Calculated properties

| Crystal | Symmetry | Theory | Remark | Result |
|---|---|---|---|---|
| tetragonal Co2TaB2 | I4/mmm, no. 139 | r²SCAN | - | cell volume 94.70 Å³; number of atoms in the cell 10; volume per atom 9.470 Å³ |
| Janus SnSSe | P3m1 | PBE+D3(BJ) | - | cell volume V 72.15 Å³; number of formula units Z 1; volume per atom 24.05 Å³ |
| monoclinic Sc2BrCl2 | C2/m, no. 12 | HSEsol | - | unit cell volume (Z = 4) 507.8 Å³ |
| orthorhombic GaNi4Ge | Pmn21, no. 31 | r²SCAN | - | unit cell volume (Z = 2) 137.2 Å³; volume per atom 11.43 Å³ |
| trigonal SnIrBaO6 | P312, no. 149 | r²SCAN | - | cell volume (Z = 1) 142.9 Å³ |
| MgCdZnTe3 | P3m1 | r²SCAN | - | unit cell volume (6 atoms) 195.0 Å³; volume per atom 32.50 Å³ |
| cubic In4PdBr4 | P-43m, no. 215 | optB86b-vdW | - | unit cell volume (9 atoms) 281.2 Å³; volume per atom 31.24 Å³ |
| cubic PbSi53 | F-43m, no. 216 | HSE | - | unit cell volume 4406 Å³; number of formula units Z 4 |
| Ge2Pb3C3Sn2 | P3m1 | vdW-DF-C09 | - | volume of the unit cell (Z = 1) 225.5 Å³ |
| rhombohedral Hf4TeS3H4Br4 | R3m, no. 160 | optPBE-vdW | - | unit cell volume (hexagonal axes, 48 atoms) 938.3 Å³ |
| monoclinic Sn2HfSSe5 | Cm, no. 8 | PBE+D3(BJ) | - | cell volume (Z = 2) 450.5 Å³ |
| Ne | P63/mmc | rVV10 | doubtful: two programs disagree under rVV10 | cell volume 33.46 Å³; number of atoms in the cell 2; volume per atom 16.73 Å³ |